According to r²SCAN, TiVGe₄ in F222 has a unit cell volume of 362.8 Å³ and a number of atoms in the cell of 24.
At the r²SCAN level, Ba₃Y₂F₁₂ in P4/mbm shows a unit cell volume of 533.1 Å³, a number of formula units Z of 2 and a volume per atom of 15.68 Å³.
According to PBEsol, PbFe₂HfO₆ in Pmn2₁ (remark: not the ground state; doubtful) has a unit cell volume (20 atoms) of 218.5 Å³.
According to LDA, Sr4TeS3 in Pm-3m has a unit cell volume of 225.6 Å³ and a number of formula units Z of 1.
According to MACE-MPA-0 (machine-learned potential), ordered Cd₀.₈Zn₀.₂O in R3m has a unit cell volume (hexagonal axes) of 481.6 Å³ and a number of atoms in the cell of 30.
At the r²SCAN level, MgCoSi in P4₁22 shows a unit cell volume (Z = 4) of 160.4 Å³ and a volume per atom of 13.37 Å³.
At the r2SCAN+rVV10 level, VSe in P4/nmm shows a unit cell volume of 84.56 Å³ and a number of formula units Z of 2.
According to PET-OMat-S+D3(BJ) (machine-learned potential), YClI₂ in C2/m has a unit cell volume of 626.9 Å³ and a number of formula units Z of 4.
At the r²SCAN level, NiTi₂NbN₅ in Cm shows a unit cell volume of 190.4 Å³ and a number of atoms in the cell of 18.
At the GFN1-xTB (tight binding) level, RuO₂ in P4₂/mnm shows a unit cell volume (Z = 2) of 63.33 Å³.
At the r²SCAN level, ordered Ba₀.₅Sr₀.₂₅Ca₀.₂₅S in P1̄ shows a unit cell volume (16 atoms) of 469.8 Å³.
At the HSE06 level, K2Zn2O3 in P21/c shows a unit cell volume (14 atoms) of 209.9 Å³.
According to PW91, B₂NP in P4̄m2 has a unit cell volume of 35.51 Å³, a number of atoms in the cell of 4 and a volume per atom of 8.878 Å³.
According to PBEsol, SnPb3Te4 in R3m has a unit cell volume (hexagonal axes, 24 atoms) of 789.1 Å³.
According to BKS (force field), SiO₂ in P6₃22 has a unit cell volume (12 atoms) of 202.8 Å³.
According to r²SCAN, La₄Pt₃Pb in Pmm2 has a unit cell volume (Z = 1) of 218.9 Å³.
According to r2SCAN+U, MnZrV₂O₈ in P2 has a unit cell volume of 125.5 Å³ and a number of formula units Z of 1.
At the r²SCAN level, Fe3NiPd12 in P4/mmm shows a unit cell volume (Z = 1) of 229.1 Å³.
At the TM level, Ta₂C in P3̄1m shows a unit cell volume of 123.2 Å³ and a number of formula units Z of 3.
According to PBEsol, Ag₄Zn in Immm has a unit cell volume (Z = 2) of 161.3 Å³ and a volume per atom of 16.13 Å³.
According to r2SCAN+rVV10, Sc3InSe6 in P3m1 has a unit cell volume of 256.4 Å³, a number of atoms in the cell of 10 and a volume per atom of 25.64 Å³.
At the HSE06 level, C49 TiSi2 in Cmcm shows a unit cell volume (Z = 4) of 168.1 Å³.
According to MACE-MPA-0 (machine-learned potential), HfSiO4 in P-3m1 has a unit cell volume of 274.7 Å³ and a number of atoms in the cell of 12.
According to r2SCAN+rVV10, Li₂CdZnP₂ in P3m1 has a unit cell volume of 100.3 Å³ and a number of formula units Z of 1.